DFT results

1. MgZr₆O₁₂ in #148: r2SCAN worst-axis ρ0λ 110 ×10⁻¹⁶ Ω m², spin polarization of the current 75 %
2. HfTa in Fd-3m: HISS average volume per atom 20.1 Å³ per atom
3. amorphous SiO2/largely crystalline HfO2 with an oxide layer of 50% Ag and 50% Lu, at 10.9×10¹⁴ cations/cm²: r²SCAN with HSE06's opening (remark: a learned potential made the glass; this method failed its lab check) calculated slab bandgap 3.331 eV
4. Sr₂MgAu in #160: PET-OMat-S (machine-learned potential) Hill-averaged shear modulus GH 7.83 GPa, modulus of elasticity (Hill average) 20.52 GPa, C11 32.75 GPa, C12 18.18 GPa, C13 11.64 GPa, C33 20.79 GPa
5. PtAu₂Cu in #65: MS-PBEl ΔEf -0.04 eV/atom
6. RuPtIn2 in P4/mmm: HSE06 maximum absolute local magnetic moment on Ru (atomic-sphere integration) 0.30 μ_B
7. Tl₃RhF₇ in #1: HSE06 calculated min. direct gap 0.85 eV
8. Sc₂CoGa₈ in #123: r2SCAN interband ε2 at 3 eV 19, interband ε2 at 5 eV 8.9
9. Nb₄C₃O₂ in #12: r²SCAN with the coupling to phonons r2SCAN Sommerfeld coefficient 9.80 mJ/(mol K²)
10. Ag₂Nb₄O₁₁ in #167: r²SCAN + spin-orbit coupling magnitude of the valence-band spin splitting 0.00 meV, valence-band linear Rashba/Dresselhaus spin-splitting coefficient 0.00 eV Å, SOC-induced conduction-band spin splitting 0.00 meV, spin-splitting parameter α of the conduction band 0.00 eV Å
11. PbSnTeSe in #160: vdW-DF3-opt2 mass per unit volume 7.21 g/cm^3, energy relative to competing phases 13 meV/atom
12. ordered Mg₀.₅Cd₀.₅Sb in #14: r²SCANh calculated min. direct gap 1.44 eV, mass per unit volume 5.48 g/cm^3, energy relative to competing phases 32 meV/atom
13. Chevrel-phase Mo₃Se₄: r2SCAN (remark: without LO-TO splitting) highest phonon wavenumber at q = 0 (without LO–TO splitting) 299 cm^-1
14. glassy SiO₂–Y₂O₃ (94.7 mol% SiO₂, 5.3 mol% Y₂O₃): a learned potential ρ_mass 2.452 g/cm^3, total atom concentration 66.619 atoms/nm³, mean coordination of the cations 4.191
15. Y₂Al in #62: r2SCAN compression modulus 57 GPa
16. SrAg₂PbBr₆ in #148: r²SCAN+rVV10 electron mass m* in the basal (ab) plane 0.54 mₑ, electron effective mass along the c axis 2.3 mₑ
17. CdC₆O₄Cl₂·3H₂O in #15: r²SCAN+rVV10 effective mass of electrons 5.10 mₑ
18. V₃MoO₆ in #146: PBEsol+U stiffness matrix element C15 5.0 GPa
19. cubic quadruple perovskite LaMn₇O₁₂: phonons alone in PBEsol, with the spins held in order, at 300 K phonon-limited electron mean free path at 300 K 3.0 nm, electron-phonon resistivity ρe-ph at T = 300 K 80.87 μΩ cm
20. Ba2Rh in P-3m1: PBEsol electronic density of states near the Fermi level (within about 0.2 eV) 0.671 states/eV per atom, average Fermi velocity 4.502 10⁵ m/s, Hill-averaged shear modulus GH 4.99 GPa, modulus of elasticity (Hill average) 13.15 GPa, C11 31.34 GPa, C12 11.72 GPa
21. glassy HfO₂-doped ZrO₂ (11 mol% HfO₂): r²SCAN+rVV10 (remark: a learned potential made the glass; this method failed its lab check; its conductivities tend to be low) Allen–Feldman (AF) thermal conductivity at T = 300 K 1.03 W/m·K, 300 K thermal diffusivity 0.407 mm²/s
22. AsPO4 in Pnma, O 1s core level: HSE06 EB referred to the valence-band maximum (VBM) 528.08 eV
23. TlMnFeCl5 in P-1: r²SCAN+U+rVV10 size of the spin moment per manganese atom with spin-orbit interaction included 4.46 μ_B, size of the spin moment per iron atom with spin-orbit interaction included 3.49 μ_B
24. zincblende cobalt mononitride, +1% equibiaxial strain in (110): r2SCAN electronic density of states near the Fermi level (within about 0.2 eV) 0.722 states/eV per atom, average Fermi velocity 4.961 10⁵ m/s, energy difference ΔE with respect to the unstrained lattice 1.524 meV/atom, direction-averaged in-plane stress σip (positive for tension) 2.809 GPa